Simulation summary

BaSrScNbO6 (R3) was studied in hybrid DFT (HSE06), where its volume of the conventional unit cell (hexagonal axes, 30 atoms) equals 404.4 Å³ and its volume per atom equals 13.48 Å³.
zinc-blende CdTe (F-43m) was studied in DFT-PBE, where its volume of the conventional unit cell (8 atoms) equals 286.9 Å³ and its volume per atom equals 35.86 Å³.
NiAs-type NiTe was studied in vdW-DF-cx, where its volume of the conventional unit cell (4 atoms) equals 71.86 Å³.
BeCd5Te6 (beryllium cadmium telluride) (R3) was studied in DFT (r2SCAN), where its volume of the conventional unit cell (hexagonal axes) equals 1179 Å³ and its number of atoms in the cell equals 36.